DFT results

Compound; Symmetry; Theory; Remark; Result
GaRhF6; Imma; DFT-r2SCAN; -; "unit cell volume 528.6 Å³; number of formula units Z 4"
BaPtAs; P213; DFT-PBEsol; -; unit cell volume (12 atoms) 303.2 Å³
CaMnSi2O6; C2/c; DFT-HSE06; -; "unit cell volume (40 atoms) 466.8 Å³; volume per atom 11.67 Å³"
Na2LiBi; P63/mmc; vdW-DF3-opt1; -; "unit cell volume 213.8 Å³; number of formula units Z 2"
V4Cr; R-3m; DFT-PBEsol; -; "unit cell volume (hexagonal axes) 189.3 Å³; number of formula units Z 3"
K4HgAs2; R-3m; DFT (LDA); -; "unit cell volume (hexagonal axes) 732.6 Å³; number of formula units Z 3"
MgSnO3; Cmcm; DFT-r2SCAN; -; "unit cell volume 216.3 Å³; number of atoms in the cell 20; volume per atom 10.82 Å³"
Nb3Mn8Zn; P3m1; DFT-HSE06; -; unit cell volume (12 atoms) 148.8 Å³
NbWIr2; Pmmm; DFT-r2SCAN; -; "unit cell volume 61.36 Å³; number of formula units Z 1"
BaAuCd3; I4mm; MS0; -; unit cell volume (Z = 2) 268.0 Å³
Ni2Pd4Ge3; Amm2; SOGGA; -; "unit cell volume 244.5 Å³; number of formula units Z 2"
Sc5Te; P4/mmm; DFT-r2SCAN; -; "unit cell volume (6 atoms) 144.4 Å³; volume per atom 24.06 Å³"
Gd2CuMnO6; P21/c; DFT-PBE; -; unit cell volume (Z = 2) 229.2 Å³
columbite-type NiNb2O6; -; PBE0; -; "unit cell volume 401.0 Å³; number of atoms in the cell 36; volume per atom 11.14 Å³"
spinel-type Fe2AlO4; -; r²SCAN+U; -; unit cell volume (56 atoms) 570.6 Å³
Cs4Ca2Cl4IBr3; Amm2; PET-MAD-S 1.6 (machine-learned potential); -; "unit cell volume 1083 Å³; number of atoms in the cell 28"
CdSeO4; Cmcm; DFT-r2SCAN; -; "unit cell volume 343.8 Å³; number of atoms in the cell 24"
Co2AlGa2; P-3m1; DFT-r2SCAN; -; "unit cell volume 66.55 Å³; number of atoms in the cell 5"
Al3W2V; P4/mmm; DFT-HSE06; doubtful: the cell isn't fully relaxed; unit cell volume (6 atoms) 88.28 Å³
ScAs3Se4Te2; Cm; rVV10; -; "unit cell volume (20 atoms) 537.2 Å³; volume per atom 26.86 Å³"
SrAg2Al2; I4/mmm; DFT (LDA); -; "unit cell volume 209.8 Å³; number of formula units Z 2"
Ge2Sc2Te5; P-3m1; r²SCAN+rVV10; -; unit cell volume (Z = 1) 256.5 Å³
Mg3Sb2P4; P-43m; DFT-PBE; -; "unit cell volume 238.7 Å³; number of atoms in the cell 9"
Au2HPS4; P1; DFT-PBEsol; -; "unit cell volume (Z = 1) 173.7 Å³; volume per atom 21.71 Å³"